crystal; symmetry; theory; remark; result
Pb2HgSn2S5; R-3m; r2SCAN+SOC; -; "volume of the unit cell (hexagonal axes) 733.7 Å³; number of atoms in the cell 30; volume per atom 24.46 Å³"
Sc2O2Se; I4/mmm; WC; -; "volume of the unit cell (10 atoms) 144.2 Å³; volume per atom 14.42 Å³"
Mg3VH7; P6_3/mmc; r2SCAN meta-GGA; -; volume of the unit cell (Z = 2) 213.0 Å³
Fe3Cd; Pm-3n; r2SCAN meta-GGA; -; volume of the unit cell (Z = 2) 112.5 Å³
Mn3Co; P4/mmm; GGA-PBE; doubtful; "volume of the unit cell 46.78 Å³; number of formula units Z 1"
Ti5ZnSn3; P6_3/mcm; r2SCAN meta-GGA; -; volume of the unit cell (Z = 2) 324.2 Å³
Mg2HgCdS4; I-42m; r2SCAN meta-GGA; -; "volume of the unit cell 384.6 Å³; number of atoms in the cell 16"
SrLuCuS3; Cmcm; r2SCAN meta-GGA; -; "volume of the unit cell 505.2 Å³; number of atoms in the cell 24"
Co3PdSi4; R3; GGA-PBEsol; -; "volume of the unit cell (hexagonal axes) 272.7 Å³; number of formula units Z 3"
Pt2SeSO8; Amm2; r2SCAN+D3(BJ); -; "volume of the unit cell 280.1 Å³; number of formula units Z 2"
LuH2I; R-3m; DFT-LDA; -; "volume of the unit cell (hexagonal axes, 24 atoms) 375.4 Å³; volume per atom 15.64 Å³"
BaYAgSe3; Cmcm; r2SCAN+rVV10; -; "volume of the unit cell (24 atoms) 641.5 Å³; volume per atom 26.73 Å³"
NiWP2; P6_3/mmc; GGA-PBEsol; -; "volume of the unit cell 105.6 Å³; number of atoms in the cell 8"
Ca3LaGe8; P-4m2; r2SCAN meta-GGA; -; volume of the unit cell (12 atoms) 284.2 Å³
V6CoNi; Pm-3; optB88-vdW; -; volume of the unit cell (8 atoms) 100.9 Å³
rock salt lead sulfide; -; r2SCAN meta-GGA; -; "volume of the unit cell 213.3 Å³; number of formula units Z 4"